Calculated properties

Q: What does r2SCAN+rVV10 give for the 155Gd Mössbauer spectrum of La₃GdO [Pm-3m]?
A: The Gd IS (vs. SmPd₃ source) is -0.01 mm/s.

Q: What does r2SCAN+rVV10 give for the 155Gd Mössbauer spectrum of GdYH₂Br₄ [P-6m2]?
A: The Gd IS (vs. SmPd₃ source) is 0.60 mm/s, the gadolinium nuclear quadrupole coupling e²Qq is 4.15 mm/s, the Vzz at the Gd nucleus is 9.44 ×10²¹ V/m² and the EFG asymmetry parameter η at the Gd site is 0.00.